According to r²SCAN, K$_{3}$EuF$_{7}$ (Cm, #8) has a ⟨q$_{Bader}$⟩(K) of 0.90 e, a ⟨q$_{Bader}$⟩(Eu) of 2.46 e and a ⟨q$_{Bader}$⟩(F) of -0.74 e.
According to r²SCAN+rVV10 shifted to the HSE06 gap, K5Na3Br8 (R-3m) has a refractive index n (λ → ∞) of 1.64, a high-frequency dielectric constant ε$_{∞}$ of 2.69, a refractive index at 589 nm of 1.67, a birefringence Δn at long wavelengths of 0.001, a birefringence (λ = 589 nm) of 0.001 and a constringence of 37.
According to r²SCAN, In$_{2}$AlGa$_{3}$N$_{6}$ (Pm, #6) has a mean atomic volume of 12.5 Å³/atom.
At the r²SCAN+rVV10 level, amorphous Ta$_{2}$O$_{5}$–TiO$_{2}$ (66.7 mol% Ta$_{2}$O$_{5}$, 33.3 mol% TiO$_{2}$) (remark: a learned potential made the glass) shows a mass per unit volume of 6.831 g/cm³, a tensile modulus of 97.100 GPa, a cation coordination number (mean) of 5.600, a bond length (mean) of 1.949 Å and an E$_{form}$ of -3.068 eV/atom.
At the r²SCAN level, NaMnSb (P4/nmm, #129) (remark: not the ground state; without LO-TO splitting) shows an ω$_{max}$(Γ) of 188 cm⁻¹.
According to r²SCAN+rVV10, the Mössbauer hyperfine parameters of 121Sb in La$_{2}$YSb$_{3}$ (Immm, #71) has an average Mössbauer isomer shift (IS) referenced to InSb of 1.17 mm/s.
At the r²SCAN+rVV10 level, amorphous Hf$_{0.56}$La$_{0.27}$Si$_{0.17}$O$_{1.05}$N$_{0.54}$ (remark: a learned potential made the glass) shows a mean Born effective charge of hafnium of 4.67 e, a mean Born effective charge of lanthanum of 4.24 e, a mean Born effective charge of nitrogen of -3.03 e, a mean Born effective charge of oxygen of -2.55 e and a mean Born effective charge of silicon of 3.34 e.
At the r²SCAN+rVV10 level, Pt6TeSe7 (Cm) shows a crystal density of 10.73 g/cm³, a mean NN distance of 2.485 Å, a unit-cell edge length a of 23.32 Å, a b-axis length of 3.775 Å, a length of lattice vector c of 6.535 Å and a ∠(a, c) of the conventional cell of 95.33 degrees.
At the r²SCAN level, RuPO4 (Cmcm) shows a 4d orbital population per Ru atom (occupied states) of 6.2, an occupied Ru 4d band center relative to the valence band maximum of -2.45 eV, a 3p orbital population per P atom (occupied states) of 1.0, an occupied P 3p band center relative to the valence band maximum of -7.56 eV, a 2p orbital population per O atom (occupied states) of 5.0 and an occupied O 2p band center relative to the valence band maximum of -5.46 eV.
At the r²SCAN level, La$_{6}$CS$_{5}$ (C2/m, #12) shows a reflectance at 450 nm of 16 %, a reflectance at 550 nm of 14 %, a reflectance at 633 nm of 18 % and a reflectance at 650 nm of 19 %.
At the r²SCAN with HSE06 band edges level, Li on Be's site in Be2TeS (I-42d) (in the growth that favours it most) (remark: further charges may be stable) shows a defect formation energy E^f for a mid-gap Fermi level of 0.45 eV.
At the r²SCAN+U level, Cu5V2O10 (P21/c) shows a calculated E$_{g}$ (direct) of 1.52 eV.
At the r²SCAN level, La2Pd4GaSb3 (P-4m2) shows an elastic stiffness C11 of 148 GPa, an elastic stiffness C12 of 66.3 GPa, an elastic stiffness C13 of 91.2 GPa, an elastic stiffness C33 of 140 GPa and an elastic stiffness C66 of 30.0 GPa.
According to r²SCAN, La$_{3}$Rh$_{2}$Cu$_{2}$Si$_{4}$ (Immm, #71) has an enthalpy of formation of -0.88 eV/atom.
At the r²SCAN level, TiCu$_{3}$Zn$_{4}$ (P4/mmm, #123) shows a first-neighbor distance r(Cu–Zn) of 2.54 Å and a first-neighbor distance r(Ti–Zn) of 2.67 Å.
According to r²SCAN+U, TlCuScF$_{6}$ (C2, #5) has a first-neighbor distance r(Cu–F) of 1.93 Å, a first-neighbor distance r(Sc–F) of 1.97 Å and a first-neighbor distance r(Tl–F) of 2.73 Å.